Computed values

Compound	Space group	Case	Theory	Remark	Result
wurtzite zinc sulphide	-	+6.75% shear strain between [1-100] and [0001]	HISS	-	lowest ω_opt(Γ) (< 0 if imaginary) 75.79 1/cm
N₄Nb₃Ti	Pm-3m	-	r²SCAN	metallic, and in good metals electrons carry most of the heat	B/G 2.16; longitudinal acoustic velocity 8.24 km/s; shear-wave speed cs 4.41 km/s; mean sound velocity vm 4.92 km/s; ΘD 670 K; κph,min 2.0 W m-1 K-1
CrO₃V	R-3	-	r2SCAN+U	-	electric field gradient Vzz at Cr -0.023 ×10²¹ V/m²; (Vxx − Vyy)/Vzz at the Cr site 0.00; magnitude of CQ(Cr) 0.083 MHz; Cr NQR frequency ν_NQR (highest line) 0.042 MHz; electric field gradient Vzz at V 7.71 ×10²¹ V/m²; (Vxx − Vyy)/Vzz at the V site 0.00
Sr2Zn3In	Cm	-	r²SCAN	-	3d-projected electron count per Zn site in the occupied bands 10; Zn 3d-band center vs. EF (occupied states) -7.22 eV; 5s-projected electron count per In site in the occupied bands 1.6; In 5s-band center vs. EF (occupied states) -5.39 eV; 5p-projected electron count per In site in the occupied bands 3.6; In 5p-band center vs. EF (occupied states) -1.66 eV